DFT results

Formula & Symmetry & System & Functional & Result \\
\hline
Co$_{2}$AlSi & P4/mmm, No. 123 & - & r²SCAN & unscreened plasma energy of free electrons 5.54 eV; least unscreened plasma energy over polarisations 5.44 eV; lowest plasmon 21.85 eV; sunlight absorbed by an opaque piece 50 %; daylight through a 10 nm film 35 %; width of hyperbolic range 0.00 eV \\
Ba$_{2}$Fe$_{3}$O$_{7}$ & I$\bar{4}$, No. 82 & - & r²SCAN & largest atomic moment 3.50 μB; magnetisation 0.00 T; lead of parallel spins over the best other order -461 meV per magnetic atom \\
Na$_{3}$Sn$_{2}$ClF$_{6}$ & R$\bar{3}$c, No. 167 & - & r²SCAN & field gradient Vzz (F) 7.26 ×10²¹ V/m²; field gradient's asymmetry (F) 0.15 \\
(001) Sr$_{6}$Al$_{7}$O$_{16}$F surface & I$\bar{4}$2d, No. 122 & outermost layer AlF, subsurface 2 O and, on the other side, outermost layer 2 O, subsurface Sr & r²SCAN & mean surface energy 1.44 J/m²; mean tensile surface stress averaged over directions -0.2 N/m \\
FeCoP & Pnma, No. 62 & - & r²SCAN & highest mode slope 2.9 cm-1/GPa; highest mode Gruneisen parameter 1.09; least Gruneisen parameter of modes from 50 cm-1 1.09; bulk modulus 182 GPa \\
GaH2Cl3 & Cmcm & - & r²SCAN + spin-orbit coupling & r2SCAN gap with the coupling 3.65 eV \\
aluminium arsenide & - & nearest-neighbor C$_{\mathrm{As}}$–Si$_{\mathrm{Al}}$ pair & HSE06 & binding energy (positive if they attract) (C_As(-1) + Si_Al(+1) → C_As–Si_Al(0)) 0.34 eV \\
(101) MgZn$_{2}$BeO$_{4}$ surface & I$\bar{4}$2m, No. 121 & outermost layer a half-occupied layer of Be, subsurface O, from the bulk band edges & r²SCAN & surface electron affinity 3.76 eV \\
RhInGa3 & P1 & - & r²SCAN & electrons per atom (filled shells, Ga 4s) 1.1; band centre from the Fermi level (filled shells, Ga 4s) -6.44 eV; electrons per atom (filled shells, Ga 4p) 1.9; band centre from the Fermi level (filled shells, Ga 4p) -3.57 eV \\
tavorite LVPF & - & - & r²SCAN+U & energy above hull 0.0 meV/atom; density 3.27 g/cm³ \\
Y$_{6}$RhSe$_{3}$S$_{2}$ & C2/m, No. 12 & - & r²SCAN & electrons per atom (filled shells, Y 4d) 2.1; electrons per atom (filled shells, Rh 4d) 8.4; band centre from the Fermi level (filled shells, Rh 4d) -2.66 eV; electrons per atom (filled shells, Se 4p) 4.7; band centre from the Fermi level (filled shells, Se 4p) -4.78 eV; electrons per atom (filled shells, S 3p) 4.6 \\
Au6Ga2Al & P-62m & - & r²SCAN & unscreened plasma energy of free electrons 6.87 eV; least unscreened plasma energy over polarisations 6.61 eV; plasmonic quality −ε1/ε2 at 633 nm 1.0; sunlight absorbed by an opaque piece 19 %; daylight through a 10 nm film 20 %; width of hyperbolic range 0.00 eV \\
C$_{16}$H$_{14}$Cl$_{2}$O$_{3}$ & P2$_{1}$, No. 4 & - & r²SCAN+rVV10 & calculated least direct gap 2.63 eV \\
TaNbS4 & P3m1 & 4 + 4 superlattice & rVV10 & calculated band gap 0.00 eV \\
Gd2TaNbO8 & P2 & - & GGA-PBEsol & volume 12.4 Å³ per atom \\
(001) orthorhombic vanadium(III) orthophosphate surface & Cmcm, No. 63 & outermost layer a half-occupied layer of V, subsurface O, from the bulk band edges & HSE06 & surface electron affinity 2.97 eV \\